Calculated properties

Fm-3m Ir(111) on Cmc21 Zn2PN3(100) / r2SCAN+rVV10 / shortest distance across the interface: 2.20 Å / interface dipole barrier: 1.38 eV
C4H7LiO2 [P21/c] / r2SCAN+rVV10 / CB effective mass mn* within the layers: 2.3 m_e / electron effective mass mn* (density of states): 3.7 m_e / effective density of states in the conduction band at room temperature: 1.8e+20 cm⁻³ / energy distance from the lowest conduction band to the next: 0.19 eV / effective mass of a hole (m*h): 30 m_e / intralayer hole effective mass: 21 m_e
potassium metaphosphate [P21/c], C incorporated on the O sublattice (C_O), Wyckoff 4e, x = 0.16, y = 0.04, z = 0.14 / HSE06 hybrid DFT / transition level (+2/0) above Ev: 2.31 eV / transition level (+2/0) below Ec: 4.73 eV / acceptor level (0/-1) above Ev: 3.17 eV / acceptor level (0/-1) below Ec: 3.87 eV / double acceptor level (-1/-2) above Ev: 5.63 eV / double acceptor level (-1/-2) below Ec: 1.41 eV
orthoferrite EuFeO3 / PBEsol+U / max. polar LO freq.: 615 1/cm
B1 Cu1 Hg1 Se4 Zn1 [I-4], +0.5% uniaxial deformation along [100] / r2SCAN meta-GGA / hole effective mass mh* harmonically averaged over directions: 0.298 m_e / E_strained − E_unstrained: 0.091 meV per atom / uniaxial tensile stress (negative in compression): 0.300 GPa
Ga3AlSb4 [P-43m], Al on Ga's site, in the growth that favours it most / r2SCAN+rVV10 with HSE06 band edges / defect formation energy with EF halfway between the VBM and CBM: 0.04 eV
Ba1 In8 Mg4 [I4/mmm] / r2SCAN meta-GGA / Mg quadrupolar coupling magnitude: 1.37 MHz / highest nuclear quadrupole resonance frequency of magnesium: 0.404 MHz
Cs1 K1 Se1 [R-3m] / PET-OMat-S (machine-learned potential) / Hill shear modulus: 6.32 GPa / Hill Young's modulus EH: 16.21 GPa / Voigt-Reuss-Hill Poisson ratio ν_VRH: 0.283 / longitudinal sound speed in the polycrystalline material: 2.608 km/s / speed of sound (shear waves, polycrystal): 1.434 km/s / θD^el: 133.6 K
zirconium orthogermanate [Cmmm] / MACE-MPA-0 (machine-learned potential) / E_form: -2.56 eV/atom
As2 Mg1 Pb1 Zn1 [P3m1] / r2SCAN meta-GGA / arsenic 4s band centre (filled states only, valence band top at zero): -11.16 eV / occupation n_4p per As atom: 4.5 / arsenic 4p band centre (filled states only, valence band top at zero): -2.96 eV
half-Heusler HfCoBi [F-43m] / r2SCAN meta-GGA / bulk modulus B0: 136 GPa
Al1 Fe1 O6 Sr2 [P4/mmm] / r2SCAN+U / mass density: 5.31 g/cm^3